DFT results

formula & space group & functional & remark & total spin moment [μB per formula unit] \\
\hline
Sr$_2$ReO$_4$ & I4/m & HSE06 & - & 0.00 \\
BaRh$_3$O$_6$ & Cmcm & r2SCAN+rVV10 & the magnetic order is undecided & 0.00 \\
Sc4ZrCo & P4/mmm & r²SCAN & - & 1.05 \\
BaLaIr$_2$Si$_6$ & P4mm & SCAN & - & 0.00 \\
full-Heusler Ru$_2$ZrSn & - & r²SCAN & - & 0.00 \\
MgMnMo$_2$O$_8$ & P2 & mTASK & another spin order may be lower & 5.00 \\
TiS & F-43m & PBE & doubtful; another spin order may be lower & 0.73 \\
CrF4 & P21/c & vdW-DF2 & other calculations of this phase find no net moment & 2.0 \\